Simulation summary

[r2SCAN] SnPbGe2Si8 [P1, #1], +1.2% biaxial strain parallel to (010): lowest zone-center optical phonon frequency (negative if imaginary) = 62.61 cm-1
[BLYP] HfSeH2 [R3m, #160]: lowest zone-center optical phonon frequency (negative if imaginary) = 152.3 cm-1